DFT results

A native Se interstitial (Se$_\text{i}$) in Zn$_{2}$TeSe (space group No. 122) (Δμ at the growth limit of lowest defect ΔH$_{f}$) was studied in r²SCAN+rVV10 with HSE06 band edges (remark: further charges may be stable), where its formation energy (E$_{F}$ = E$_{g}$/2) equals 2.45 eV. Within r²SCAN with HSE06 band edges, a Si substitutional on Al (Si$_\text{Al}$) in Al$_{5}$C$_{3}$N (space group No. 186) (2b position, (x, y, z) = (1/3, 2/3, 0.08), growth chemical potentials giving the defect its lowest E$_{form}$) (remark: further charges may be stable) is found to have a formation energy (E$_{F}$ = E$_{g}$/2) of -0.51 eV. Te vacancy in Hg2CdTe2Se (space group Cmc21) (in the growth that favours it most) was studied in r²SCAN+rVV10 with HSE06 band edges (remark: further charges may be stable), where its formation energy (E$_{F}$ = E$_{g}$/2) equals 1.01 eV. A Mg substitutional on Al (Mg$_\text{Al}$) in CdAlSbTe (space group No. 160) (Δμ at the growth limit of lowest defect ΔH$_{f}$) was studied in r²SCAN+rVV10 with HSE06 band edges, where its formation energy (E$_{F}$ = E$_{g}$/2) equals 0.47 eV. S on Br's site in BiCdS2Br (space group C2/m) (in the growth that favours it most) was studied in r²SCAN with HSE06 band edges, where its formation energy (E$_{F}$ = E$_{g}$/2) equals 0.74 eV. A Cl substitutional on O (Cl$_\text{O}$) in Ba$_{5}$Pt$_{2}$O$_{9}$ (space group No. 150) (Wyckoff position 6g (0.18, 0.49, 0.03), chemical potential limit giving the lowest defect formation energy) was studied in r²SCAN with HSE06 band edges, where its formation energy (E$_{F}$ = E$_{g}$/2) equals 2.41 eV. A native Hf interstitial (Hf$_\text{i}$) in Hf$_{3}$ZrO$_{8}$ (space group No. 1) (Δμ at the growth limit of lowest defect ΔH$_{f}$) was studied in r²SCAN with HSE06 band edges (remark: further charges may be stable), where its formation energy (E$_{F}$ = E$_{g}$/2) equals 1.38 eV. A N substitutional on Se (N$_\text{Se}$) in Cu$_{2}$Al$_{2}$Se$_{3}$S (space group No. 5) (4c site at fractional coordinates (0.25, 0.73, 0.75), growth optimized for forming this defect) was studied in r²SCAN with HSE06 band edges (remark: further charges may be stable), where its formation energy (E$_{F}$ = E$_{g}$/2) equals 1.50 eV. A native Ag interstitial (Ag$_\text{i}$) in AgCu$_{2}$PSe$_{4}$ (space group No. 121) (Δμ at the growth limit of lowest defect ΔH$_{f}$) was studied in r²SCAN with HSE06 band edges (remark: further charges may be stable), where its formation energy (E$_{F}$ = E$_{g}$/2) equals 1.24 eV. Within r²SCAN with HSE06 band edges, Mg on Y's site in Y3TaO7 (space group C2221) (site 8c at 0.23 0.27 0.26, in the growth that favours it most) (remark: further charges may be stable) is found to have a formation energy (E$_{F}$ = E$_{g}$/2) of 0.46 eV. Within r²SCAN with HSE06 band edges, O vacancy in Ba3MgSb2O9 (space group P63/mmc) (site 6h at 0.52 0.04 0.25, in the growth that favours it most) is found to have a formation energy (E$_{F}$ = E$_{g}$/2) of 1.39 eV. A Mg substitutional on Al (Mg$_\text{Al}$) in Ag$_{2}$GaAlSe$_{4}$ (space group No. 82) (Δμ at the growth limit of lowest defect ΔH$_{f}$) was studied in r²SCAN+rVV10 with HSE06 band edges (remark: further charges may be stable), where its formation energy (E$_{F}$ = E$_{g}$/2) equals 0.31 eV. Se vacancy in AgZn2AlSe4 (space group I-42m) (in the growth that favours it most) was studied in r²SCAN with HSE06 band edges, where its formation energy (E$_{F}$ = E$_{g}$/2) equals 2.35 eV. A Cr substitutional on Zn (Cr$_\text{Zn}$) in ZnBe$_{3}$Te$_{4}$ (space group No. 215) (Δμ at the growth limit of lowest defect ΔH$_{f}$) was studied in r²SCAN with HSE06 band edges, where its formation energy (E$_{F}$ = E$_{g}$/2) equals 1.17 eV. Within r²SCAN with HSE06 band edges, the Zr vacancy (V$_\text{Zr}$) in Pb$_{5}$ZrTi$_{4}$O$_{15}$ (space group No. 35) (Δμ at the growth limit of lowest defect ΔH$_{f}$) (remark: further charges may be stable) is found to have a formation energy (E$_{F}$ = E$_{g}$/2) of 0.48 eV. The O vacancy (V$_\text{O}$) in C$_{14}$H$_{13}$N$_{5}$O$_{5}$ (space group No. 2) (Wyckoff position 2i (0.38, 0.73, 0.93), chemical potentials set by the decomposition products) was studied in r²SCAN+rVV10 with HSE06 band edges (remark: Its formation energy is below zero at every Fermi level, so either the crystal takes up this defect in bulk, or a competing phase that would limit it isn't listed), where its formation energy (E$_{F}$ = E$_{g}$/2) equals -0.80 eV. The Zn vacancy (V$_\text{Zn}$) in MgZn$_{2}$Te$_{3}$ (space group No. 9) (Wyckoff position 4a at (0.0, 0.25, 0.5), chemical potentials most favourable to the defect) was studied in r²SCAN+rVV10 with HSE06 band edges (remark: further charges may be stable), where its formation energy (E$_{F}$ = E$_{g}$/2) equals 0.68 eV. Interstitial H (H$_\text{i}$) in Ag$_{2}$BeSnSe$_{4}$ (space group No. 82) (Δμ at the growth limit of lowest defect ΔH$_{f}$) was studied in r²SCAN+rVV10 with HSE06 band edges (remark: further charges may be stable), where its formation energy (E$_{F}$ = E$_{g}$/2) equals 1.45 eV. Within r²SCAN+rVV10 with HSE06 band edges, a Li substitutional on Zn (Li$_\text{Zn}$) in Mg$_{2}$CdZnSe$_{4}$ (space group No. 121) (Δμ at the growth limit of lowest defect ΔH$_{f}$) is found to have a formation energy (E$_{F}$ = E$_{g}$/2) of 0.30 eV. Within r²SCAN with HSE06 band edges, a native O interstitial (O$_\text{i}$) in RbDyO$_{2}$ (space group No. 166) (Δμ at the growth limit of lowest defect ΔH$_{f}$) (remark: further charges may be stable) is found to have a formation energy (E$_{F}$ = E$_{g}$/2) of 2.11 eV. Within r²SCAN+rVV10 with HSE06 band edges, the Si vacancy (V$_\text{Si}$) in Cd$_{2}$GeSiAs$_{4}$ (space group No. 82) (Δμ at the growth limit of lowest defect ΔH$_{f}$) (remark: further charges may be stable) is found to have a formation energy (E$_{F}$ = E$_{g}$/2) of 1.58 eV. Interstitial H in InGaAs2 (space group I-42d) (in the growth that favours it most) was studied in r²SCAN+rVV10 with HSE06 band edges (remark: further charges may be stable), where its formation energy (E$_{F}$ = E$_{g}$/2) equals 1.74 eV. Within r²SCAN with HSE06 band edges, a Li substitutional on Sr (Li$_\text{Sr}$) in Sr$_{2}$ScSbO$_{6}$ (space group No. 14) (Δμ at the growth limit of lowest defect ΔH$_{f}$) is found to have a formation energy (E$_{F}$ = E$_{g}$/2) of 0.34 eV. A Mg substitutional on Y (Mg$_\text{Y}$) in Gd2S3-type Y$_{2}$O$_{3}$ (4c site at fractional coordinates (0.18, 0.25, 0.2), growth optimized for forming this defect) was studied in r²SCAN with HSE06 band edges, where its formation energy (E$_{F}$ = E$_{g}$/2) equals 0.84 eV.